Cs4CrSnBr12 in R-3m / DFT-PBEsol / magnetization M: 0.12 Bohr magnetons per atom
Rb2LiGdBr6 in No. 225 / r2SCAN+rVV10 / Rb-site Vzz: 0.00 ×10²¹ V/m² / Li-site Vzz: 0.00 ×10²¹ V/m² / Gd-site Vzz: 0.00 ×10²¹ V/m² / Br-site Vzz: 7.73 ×10²¹ V/m² / bromine electric field gradient (EFG) asymmetry parameter: 0.00 / abs(CQ) for Br: 57.7 MHz
PrPS in Pnma, at 300 K / DFT-r2SCAN / third- to second-order force ratio F3/F2 in percent at classical thermal displacements: 17 / percentage contribution of four-phonon processes to the scattering of heat-carrying phonons: 4 / percentage contribution of tunneling to thermal conductivity: 3
Cd3Sn2Se3TeS in Cm / PET-OMat-S (machine-learned potential) / E_form: -0.43 eV atom⁻¹
LaCuHf2N4 in No. 63, Mg-on-Cu substitution, at the chemical potentials of the host's decomposition phases / r2SCAN with HSE06 band edges (remark: further charges may be stable) / ΔEf(q = 0) with the Fermi energy at the VBM: 0.95 eV
Rh2B in No. 58 / DFT-PBEsol / E_form: -0.27 eV atom⁻¹
Ni3Sb2S2 in No. 199 / DFT-r2SCAN / closest Ni–S contact distance: 2.16 Å / closest Ni–Sb contact distance: 2.62 Å
HgTe0.619Se0.381 in No. 154, random substitutional alloy / DFT-HSE06 / calculated band gap with SOC: 1.07 eV / calculated minimum direct energy gap: 1.27 eV / calculated band gap bowing parameter: 0.15 eV